Simulation summary

| crystal | space group | functional | result |
|---|---|---|---|
| BaNb5O8 | #83 | r2SCAN, for the best-conducting or the mean polarisation | photon energy at which transitions between bands give an ε2 of 1 for the best-conducting or the mean polarisation 0.60 eV |
| ordered Sr0.5Ca0.5PdP | #187 | r2SCAN, for the best-conducting or the mean polarisation | photon energy at which transitions between bands give an ε2 of 1 for the best-conducting or the mean polarisation 0.64 eV; energy of the lowest plasmon for the best-conducting or the mean polarisation 3.63 eV |
| Hg2ZrCl5 | #87 | r2SCAN+D4, for the best-conducting or the mean polarisation | photon energy at which transitions between bands give an ε2 of 1 for the best-conducting or the mean polarisation 1.55 eV; energy of the lowest plasmon for the best-conducting or the mean polarisation 1.78 eV |
| IrBr2F2 | #65 | r2SCAN, for the best-conducting or the mean polarisation | photon energy at which transitions between bands give an ε2 of 1 for the best-conducting or the mean polarisation 1.77 eV; energy of the lowest plasmon for the best-conducting or the mean polarisation 1.36 eV |